Computed values

Compound; Space group; System; Functional; Result
MgZn3Zr5; #193; -; r²SCAN; "ħω_p 1.53 eV; v_F,rms 2.03 ×10⁵ m/s; resistivity–mean free path product (ρλ) 46.7 ×10⁻¹⁶ Ω m²; smallest intraband plasma frequency 1.32 eV; maximum Drude plasma frequency 1.88 eV; ρλ product along the best axis 31.9 ×10⁻¹⁶ Ω m²"
IO8ScTl2; #65; -; r²SCAN; non-SOC r2SCAN band gap 0.76 eV
CoNiO2; #166; +1.2% biaxial strain in the (0001) plane; GGA-PBEsol; "electronic density of states near the Fermi level (within about 0.2 eV) 0.512 states/eV per atom; avg. Fermi velocity v_F 2.165 10⁵ m/s; E_strain 2.606 meV per atom; mean in-plane stress σ_∥ (positive = tensile) 3.703 GPa"
Sr3Ga2O6; I4/mmm; La on Sr's site, site 2a at 0 0 0; r2SCAN with HSE06 band edges; "trap level E_t − E_v (+/0) 2.83 eV; trap depth E_c − E_t (+/0) 0.02 eV"